## BaMn(AsO4)2 (space group C2/m, No. 12)
r2SCAN+U results
shear modulus: 44.5 GPa
Young's modulus: 109 GPa
Poisson ratio: 0.23
density: 4.65 g/cm³
hydrostatic bulk modulus: 57.8 GPa
universal anisotropy index: 0.82